First-principles data

According to r2SCAN with HSE06 band edges, a missing Mg atom in Ca<sub>2</sub>Mg(PO<sub>4</sub>)<sub>2</sub>·2H<sub>2</sub>O (P-1, #2) (in the growth that favours it most) (remark: further charges may be stable) has a formation energy at the VBM for charge state +4 of 2.14 eV, a formation energy at the VBM for charge state +2 of 2.05 eV, a formation energy at the VBM for charge state +1 of 2.47 eV, a formation energy at the VBM for charge state 0 of 3.70 eV, a formation energy at the VBM for charge state -1 of 4.79 eV and a formation energy at the VBM for charge state -2 of 7.16 eV. At the r2SCAN+rVV10 with HSE06 band edges level, a Li-for-Cd substitution in ordered CdTe<sub>0.75</sub>Se<sub>0.25</sub> (P-43m, #215) (in the growth that favours it most) shows a formation energy at the VBM for charge state 0 of 1.07 eV and a formation energy at the VBM for charge state -1 of 1.14 eV. At the r2SCAN with HSE06 band edges level, interstitial H in orthorhombic LaInO3 (Pnma) (in the growth that favours it most) shows a formation energy at the VBM for charge state +1 of -1.54 eV and a formation energy at the VBM for charge state -1 of 6.10 eV. At the r2SCAN with HSE06 band edges level, a Cl-for-O substitution in As<sub>2</sub>O<sub>5</sub> (P4<sub>1</sub>2<sub>1</sub>2, #92) (site 8b at 0.16 0.26 0.77, in equilibrium with the phases into which the crystal would decompose) shows a formation energy at the VBM for charge state +1 of 0.10 eV and a formation energy at the VBM for charge state -1 of 6.43 eV. According to r2SCAN with HSE06 band edges, a missing Ba atom in monoclinic Ba<sub>2</sub>BiSbO<sub>6</sub> (in the growth that favours it most) has a formation energy at the VBM for charge state 0 of 2.48 eV and a formation energy at the VBM for charge state -2 of 2.78 eV. According to r2SCAN+rVV10 with HSE06 band edges, Sr vacancy in Sr3Te2S (I4/mmm) (site 2a at 0 0 0, in the growth that favours it most) has a formation energy at the VBM for charge state +2 of 1.74 eV, a formation energy at the VBM for charge state -1 of 2.53 eV and a formation energy at the VBM for charge state -2 of 3.21 eV. At the r2SCAN with HSE06 band edges level, the Ta interstitial in sinoite (Si<sub>2</sub>ON<sub>2</sub>) (in the growth that favours it most) (remark: further charges may be stable) shows a formation energy at the VBM for charge state -3 of 23.53 eV. At the r2SCAN with HSE06 band edges level, a missing Sn atom in Bi<sub>12</sub>SnO<sub>20</sub> (I23, #197) (in the growth that favours it most) shows a formation energy at the VBM for charge state +3 of -0.52 eV, a formation energy at the VBM for charge state +1 of 1.73 eV, a formation energy at the VBM for charge state 0 of 3.06 eV, a formation energy at the VBM for charge state -1 of 4.44 eV, a formation energy at the VBM for charge state -2 of 6.28 eV and a formation energy at the VBM for charge state -4 of 8.30 eV. At the r2SCAN with HSE06 band edges level, interstitial Si in β-Si3N4 (P63/m) (in the growth that favours it most) (remark: further charges may be stable) shows a formation energy at the VBM for charge state +4 of 1.33 eV, a formation energy at the VBM for charge state +3 of 0.82 eV, a formation energy at the VBM for charge state +2 of 1.12 eV, a formation energy at the VBM for charge state +1 of 3.25 eV, a formation energy at the VBM for charge state 0 of 7.12 eV and a formation energy at the VBM for charge state -1 of 10.95 eV. At the r2SCAN with HSE06 band edges level, a Cu antisite on the Ga site in chalcopyrite CuGaS<sub>2</sub> (in the growth that favours it most) shows a formation energy at the VBM for charge state -2 of 2.43 eV. According to r2SCAN with HSE06 band edges, a Cu antisite on the Pt site in lisiguangite (BiCuPtS<sub>3</sub>) (in the growth that favours it most) (remark: further charges may be stable) has a formation energy at the VBM for charge state 0 of 0.33 eV and a formation energy at the VBM for charge state -1 of 1.28 eV. According to r2SCAN with HSE06 band edges, a N-for-O substitution in SrY<sub>2</sub>O<sub>4</sub> (Cmcm, #63) (site 4a at 0 0 0, in the growth that favours it most) has a formation energy at the VBM for charge state 0 of 1.74 eV and a formation energy at the VBM for charge state -1 of 3.84 eV. According to r2SCAN with HSE06 band edges, a missing F atom in BaSr<sub>2</sub>GaO<sub>4</sub>F (I4/mcm, #140) (in the growth that favours it most) has a formation energy at the VBM for charge state +1 of -2.61 eV, a formation energy at the VBM for charge state 0 of 1.03 eV and a formation energy at the VBM for charge state -1 of 6.09 eV. At the r2SCAN with HSE06 band edges level, a La-for-Ca substitution in CaZn<sub>2</sub>As<sub>2</sub> (P-3m1, #164) (in the growth that favours it most) shows a formation energy at the VBM for charge state +1 of -0.36 eV and a formation energy at the VBM for charge state 0 of 0.91 eV. According to r2SCAN with HSE06 band edges, a missing Na atom in β-NaGaO<sub>2</sub> (in the growth that favours it most) (remark: further charges may be stable) has a formation energy at the VBM for charge state +2 of 2.38 eV, a formation energy at the VBM for charge state 0 of 1.99 eV and a formation energy at the VBM for charge state -1 of 3.75 eV. At the r2SCAN+rVV10 with HSE06 band edges level, a missing Bi atom in Rb<sub>3</sub>Ac<sub>2</sub>BiS<sub>6</sub> (C2/m, #12) (in the growth that favours it most) shows a formation energy at the VBM for charge state -3 of 7.12 eV. According to r2SCAN+rVV10 with HSE06 band edges, a N-for-Te substitution in Cu<sub>2</sub>Al<sub>2</sub>Te<sub>3</sub>S (C2, #5) (site 4c at 0.25 0.72 0.76, in the growth that favours it most) has a formation energy at the VBM for charge state 0 of 3.21 eV and a formation energy at the VBM for charge state -1 of 3.27 eV. According to r2SCAN+rVV10 with HSE06 band edges, a missing O atom in WOBr<sub>4</sub> (I4, #79) (in equilibrium with the phases into which the crystal would decompose) (remark: further charges may be stable) has a formation energy at the VBM for charge state +2 of -1.36 eV and a formation energy at the VBM for charge state +1 of -0.13 eV. At the r2SCAN with HSE06 band edges level, interstitial N in GaAl<sub>2</sub>N<sub>3</sub> (Cm, #8) (in the growth that favours it most) (remark: further charges may be stable) shows a formation energy at the VBM for charge state +3 of 2.63 eV, a formation energy at the VBM for charge state +2 of 3.03 eV, a formation energy at the VBM for charge state +1 of 3.58 eV, a formation energy at the VBM for charge state 0 of 5.58 eV, a formation energy at the VBM for charge state -1 of 8.65 eV and a formation energy at the VBM for charge state -3 of 18.83 eV. At the r2SCAN with HSE06 band edges level, a F-for-O substitution in Mg<sub>2</sub>OSe (Pmmn, #59) (in the growth that favours it most) shows a formation energy at the VBM for charge state +1 of -1.81 eV, a formation energy at the VBM for charge state 0 of 1.75 eV and a formation energy at the VBM for charge state -1 of 5.97 eV. According to r2SCAN with HSE06 band edges, a missing Ti atom in Ti<sub>3</sub>O<sub>3</sub>N<sub>2</sub> (Cm, #8) (site 2a at 0 0 0, in equilibrium with the phases into which the crystal would decompose) has a formation energy at the VBM for charge state +2 of -0.04 eV, a formation energy at the VBM for charge state 0 of 4.29 eV, a formation energy at the VBM for charge state -1 of 6.21 eV, a formation energy at the VBM for charge state -3 of 10.25 eV and a formation energy at the VBM for charge state -4 of 11.53 eV. According to r2SCAN+rVV10 with HSE06 band edges, a Se-for-S substitution in GaS (R-3m, #166) (in the growth that favours it most) has a formation energy at the VBM for charge state 0 of 0.10 eV and a formation energy at the VBM for charge state -2 of 5.23 eV. At the r2SCAN with HSE06 band edges level, interstitial N in ordered In<sub>0.5</sub>Ga<sub>0.5</sub>N (I-42d, #122) (in equilibrium with the phases into which the crystal would decompose) (remark: further charges may be stable) shows a formation energy at the VBM for charge state +2 of 1.89 eV and a formation energy at the VBM for charge state +1 of 2.46 eV. At the r2SCAN with HSE06 band edges level, a missing O atom in Li<sub>2</sub>W<sub>2</sub>O<sub>7</sub> (P-1, #2) (site 2i at 0.08 0.71 0.87, in the growth that favours it most) shows a formation energy at the VBM for charge state +2 of -4.19 eV, a formation energy at the VBM for charge state +1 of -0.90 eV and a formation energy at the VBM for charge state 0 of 3.44 eV.